HfSiGe2O8 [Pmmm, No. 47] by GGA-PBEsol => volume of the conventional unit cell (Z = 1) 119.2 Å³
Ga2YN3 [P3m1, No. 156] by GGA-PBEsol => conventional cell volume 80.48 Å³, number of atoms in the cell 6, volume per atom 13.41 Å³
ScGaAl2P4 [C2/m, No. 12] by r²SCAN => unit cell volume 272.7 Å³, number of formula units Z 2, volume per atom 17.05 Å³
BaC8 [Fddd] by r²SCAN => unit-cell volume (72 atoms) 886.3 Å³, volume per atom 12.31 Å³
B1 RbCl by revTPSS => cell volume V (8 atoms) 299.0 Å³, volume per atom 37.38 Å³
Au [R-3m, No. 166] by r²SCAN => volume of the conventional unit cell (hexagonal axes) 158.0 Å³, number of atoms in the cell 9
Rb2LaNb2O7Cl [P4/mmm] by r²SCAN => cell volume (13 atoms) 227.6 Å³, volume per atom 17.51 Å³
La2CuP2Se [P-6m2, No. 187] by MACE-MPA-0 (machine-learned potential) => cell volume V 185.1 Å³, number of formula units Z 1
FeCoAl2 [P4/mmm, No. 123] by r²SCAN => cell volume (4 atoms) 46.96 Å³
SnGe3O8 [Immm, No. 71] by r²SCAN => volume of the unit cell 240.2 Å³, number of atoms in the cell 24, volume per atom 10.01 Å³
NaMgP [P4/nmm, No. 129] by PET-OMat-S (machine-learned potential) => unit cell volume (6 atoms) 129.5 Å³
BiRuO4 [C2/c, No. 15] by r2SCAN+rVV10 => unit cell volume (24 atoms) 291.8 Å³, volume per atom 12.16 Å³
Al2VO4 [Imma, No. 74] by r2SCAN+U => volume of the conventional unit cell (28 atoms) 269.1 Å³, volume per atom 9.610 Å³
CoPd [R-3m, No. 166] by GGA-PBE => volume of the conventional unit cell (hexagonal axes) 80.17 Å³, number of formula units Z 3
TiAl12 [Im-3, No. 204] by GGA-PBEsol => unit cell volume (26 atoms) 437.7 Å³, volume per atom 16.83 Å³
In2PAs [P-4m2] by LDA => unit cell volume 104.4 Å³, number of formula units Z 1